First-principles data

tetragonal FeCo₂Ga₄ [I4/mmm] by DFT (PBEsol) => volume of the conventional unit cell 179.2 Å³, number of formula units Z 2
CuS [P63/mmc] by PET-OMat-S (machine-learned potential) => unit-cell volume 58.77 Å³, number of atoms in the cell 4
cubic ordered Cd₀.₉₃₇₅Zn₀.₀₆₂₅Se [Im-3m] by B3LYP => unit cell volume 1537 Å³, number of atoms in the cell 64
triclinic Mg₁₆Sn₈Ge₈P₃₁N [P1] by r2SCANh => unit cell volume 1468 Å³, number of atoms in the cell 64
rhombohedral Li₂TiMoO₆ [R3] by r2SCANh => volume of the unit cell (hexagonal axes, 30 atoms) 311.4 Å³, volume per atom 10.38 Å³
aeschynite-type YCrWO₆ by DFT (r2SCAN) => cell volume V (Z = 4) 411.5 Å³
orthorhombic Ho₂RhCoNi₂ [Pnma] by DFT (PBE) => unit cell volume 401.8 Å³, number of formula units Z 4
monoclinic Ba(N₃)₂ [P2₁/m] by revPBE => unit cell volume (Z = 2) 249.8 Å³